[r2SCAN+rVV10] AcTl2SbS4 (space group No. 74): occupation n_5s per Sb atom = 1.9, Sb 5s-band center vs. VBM (occupied states) = -8.04 eV, occupation n_5p per Sb atom = 2.2, occupation n_3p per S atom = 4.6, S 3p-band center vs. VBM (occupied states) = -2.40 eV
[DFT-r2SCAN] La8Ga2Ti2O19 (space group Pm): band-gap shift per unit pressure = -3.1 meV/GPa, calculated band gap volume deformation potential = 0.35 eV, calculated volume deformation potential of the minimum direct band gap = 0.35 eV, modulus of hydrostatic compression = 116 GPa
[DFT-r2SCAN] Zr3Rh2Au3 (space group P-62m): ħω_p (intraband, unscreened) = 3.52 eV, smallest principal Drude plasma energy ħω_p = 2.87 eV, lowest plasmon energy = 11.87 eV, LSPR quality factor −ε′/ε″ (λ = 633 nm) = 0.17, solar absorptivity of the opaque material = 43 %, visible light transmittance of a 10 nm film = 32 %
[DFT-r2SCAN] Hg2MoWO8 (space group C2): harmonic mean of the directional hole effective masses = 2.742 m_e, highest zone-center phonon frequency of the computed cell = 935.4 cm-1, mixing energy relative to HgWO4 and HgMoO4 in the C2/c structure = -0.469 meV/atom